First-principles data

compound & space group & method & result \\
\hline
Pd2SrAs2 & #139 & DFT (r2SCAN) & As quadrupolar coupling magnitude 105 MHz; highest pure quadrupole resonance frequency of arsenic 52.4 MHz \\
Sn6Pd4Sr & #121 & DFT (r2SCAN) & Pd quadrupolar coupling magnitude 27.1 MHz; highest pure quadrupole resonance frequency of palladium 8.04 MHz \\
Ru2PaGd & #123 & DFT (r2SCAN) & Ru quadrupolar coupling magnitude 18.8 MHz; highest pure quadrupole resonance frequency of ruthenium 5.65 MHz \\
KHoBeF6 & P21/m & DFT (r2SCAN) & Be quadrupolar coupling magnitude 0.111 MHz; highest pure quadrupole resonance frequency of beryllium 0.061 MHz \\
FeCoCs2S4 & #70 & r2SCAN+rVV10 & Co quadrupolar coupling magnitude 107 MHz; highest pure quadrupole resonance frequency of cobalt 22.4 MHz; principal EFG component Vzz at the Fe site -2.09 ×10²¹ V/m²; Fe-site field-gradient asymmetry parameter 0.92; principal EFG component Vzz at the S site -4.68 ×10²¹ V/m²; S-site field-gradient asymmetry parameter 0.35 \\
Mo3Nb3Si2 & #155 & DFT (r2SCAN) & Mo quadrupolar coupling magnitude 5.57 MHz; highest pure quadrupole resonance frequency of molybdenum 1.67 MHz; principal EFG component Vzz at the Si site 0.04 ×10²¹ V/m²; Si-site field-gradient asymmetry parameter 0.00 \\
In2La6Ge & #189 & DFT (r2SCAN) & Ge quadrupolar coupling magnitude 15.7 MHz; highest pure quadrupole resonance frequency of germanium 2.62 MHz \\
CsNaHfBr6 & P-31c & r2SCAN+rVV10 & Na quadrupolar coupling magnitude 0.437 MHz; highest pure quadrupole resonance frequency of sodium 0.219 MHz; principal EFG component Vzz at the Hf site -1.57 ×10²¹ V/m²; Hf-site field-gradient asymmetry parameter 0.00; Hf quadrupolar coupling magnitude 128 MHz; highest pure quadrupole resonance frequency of hafnium 27.3 MHz \\
InGeSbO6 & #102 & DFT (r2SCAN) & Ge quadrupolar coupling magnitude 10.4 MHz; highest pure quadrupole resonance frequency of germanium 1.71 MHz; principal EFG component Vzz at the Sb site -4.14 ×10²¹ V/m²; Sb-site field-gradient asymmetry parameter 0.18; Sb quadrupolar coupling magnitude 54.3 MHz; highest pure quadrupole resonance frequency of antimony 16.2 MHz \\
CuNbO3 & P21/c & DFT (r2SCAN) & Nb quadrupolar coupling magnitude 38.9 MHz; highest pure quadrupole resonance frequency of niobium 6.08 MHz \\
CsRbSiSeS2 & C2/m & r2SCAN+rVV10 & Rb quadrupolar coupling magnitude 11.1 MHz; highest pure quadrupole resonance frequency of rubidium 5.56 MHz; principal EFG component Vzz at the Si site -3.35 ×10²¹ V/m²; Si-site field-gradient asymmetry parameter 0.80; principal EFG component Vzz at the Se site 29.8 ×10²¹ V/m²; Se-site field-gradient asymmetry parameter 0.19 \\
PdRuTi2 & #123 & DFT (r2SCAN) & Ru quadrupolar coupling magnitude 40.9 MHz; highest pure quadrupole resonance frequency of ruthenium 12.3 MHz; principal EFG component Vzz at the Pd site 1.00 ×10²¹ V/m²; Pd-site field-gradient asymmetry parameter 0.00; Pd quadrupolar coupling magnitude 16.0 MHz; highest pure quadrupole resonance frequency of palladium 4.81 MHz \\
C13H15ClMoO3 & #2 & r2SCAN+rVV10 & Cl quadrupolar coupling magnitude 36.2 MHz; highest pure quadrupole resonance frequency of chlorine 18.1 MHz \\
SnCs2As2O6 & #164 & DFT (r2SCAN) & O quadrupolar coupling magnitude 5.63 MHz; highest pure quadrupole resonance frequency of oxygen 1.54 MHz \\
CaY2HfN4 & P2/m & DFT (r2SCAN) & Hf quadrupolar coupling magnitude 1430 MHz; highest pure quadrupole resonance frequency of hafnium 304 MHz \\
C14H10O2N2Cl2 & #2 & r2SCAN+rVV10 & N quadrupolar coupling magnitude 4.54 MHz; highest pure quadrupole resonance frequency of nitrogen 4.47 MHz; principal EFG component Vzz at the Cl site 35.7 ×10²¹ V/m²; Cl-site field-gradient asymmetry parameter 0.15; Cl quadrupolar coupling magnitude 70.6 MHz; highest pure quadrupole resonance frequency of chlorine 35.4 MHz \\
NH4Ge3O8B & #2 & DFT (r2SCAN) & B quadrupolar coupling magnitude 0.232 MHz; highest pure quadrupole resonance frequency of boron 0.132 MHz \\
HgGe2S2 & #166 & r2SCAN+rVV10 & S quadrupolar coupling magnitude 8.32 MHz; highest pure quadrupole resonance frequency of sulfur 4.16 MHz \\
SnLiCsBr6 & #149 & r2SCAN+rVV10 & Li quadrupolar coupling magnitude 0.0071 MHz; highest pure quadrupole resonance frequency of lithium 0.0035 MHz; principal EFG component Vzz at the Sn site -0.41 ×10²¹ V/m²; Sn-site field-gradient asymmetry parameter 0.00; principal EFG component Vzz at the Br site 37.7 ×10²¹ V/m²; Br-site field-gradient asymmetry parameter 0.19 \\
Li4CoTiO6 & C2 & r2SCAN+U & Ti quadrupolar coupling magnitude 9.62 MHz; highest pure quadrupole resonance frequency of titanium 2.06 MHz \\
Bi4BaO6Cl2 & #139 & r2SCAN+rVV10 & Cl quadrupolar coupling magnitude 8.21 MHz; highest pure quadrupole resonance frequency of chlorine 4.11 MHz \\
PdRhW & #63 & DFT (r2SCAN) & Pd quadrupolar coupling magnitude 67.8 MHz; highest pure quadrupole resonance frequency of palladium 19.3 MHz \\
ZnPtCaSr & #38 & DFT (r2SCAN) & Ca quadrupolar coupling magnitude 1.90 MHz; highest pure quadrupole resonance frequency of calcium 0.378 MHz; principal EFG component Vzz at the Zn site 6.75 ×10²¹ V/m²; Zn-site field-gradient asymmetry parameter 0.49; Zn quadrupolar coupling magnitude 19.9 MHz; highest pure quadrupole resonance frequency of zinc 5.72 MHz \\
C14H13NO4S & #2 & r2SCAN+rVV10 & S quadrupolar coupling magnitude 6.19 MHz; highest pure quadrupole resonance frequency of sulfur 3.12 MHz \\
ZnPt6Ba2B & #166 & DFT (r2SCAN) & Zn quadrupolar coupling magnitude 28.3 MHz; highest pure quadrupole resonance frequency of zinc 8.49 MHz; B-site field-gradient asymmetry parameter 0.00 \\
Zr4CP2N & #164 & DFT (r2SCAN) & N quadrupolar coupling magnitude 0.039 MHz; highest pure quadrupole resonance frequency of nitrogen 0.029 MHz \\
NiYBaTe3 & #12 & r2SCAN+rVV10 & Ni quadrupolar coupling magnitude 47.1 MHz; highest pure quadrupole resonance frequency of nickel 23.6 MHz \\
TiCuAu2 & Pmmn & DFT (r2SCAN) & Cu quadrupolar coupling magnitude 5.73 MHz; highest pure quadrupole resonance frequency of copper 3.02 MHz \\
Cs2ReBr5F & I4mm & r2SCAN+rVV10 & Re quadrupolar coupling magnitude 640 MHz; highest pure quadrupole resonance frequency of rhenium 192 MHz; principal EFG component Vzz at the F site 11.5 ×10²¹ V/m²; F-site field-gradient asymmetry parameter 0.00 \\
CuSrSi2 & #11 & DFT (r2SCAN) & Cu quadrupolar coupling magnitude 10.5 MHz; highest pure quadrupole resonance frequency of copper 5.48 MHz \\
Ba2Cu2FeF12 & P-1 & r2SCAN+U & Cu quadrupolar coupling magnitude 57.5 MHz; highest pure quadrupole resonance frequency of copper 28.9 MHz; principal EFG component Vzz at the Fe site -5.12 ×10²¹ V/m²; Fe-site field-gradient asymmetry parameter 0.18 \\
BaRb2P2O7 & #155 & DFT (r2SCAN) & Ba quadrupolar coupling magnitude 68.4 MHz; highest pure quadrupole resonance frequency of barium 34.2 MHz; principal EFG component Vzz at the P site 7.87 ×10²¹ V/m²; P-site field-gradient asymmetry parameter 0.00 \\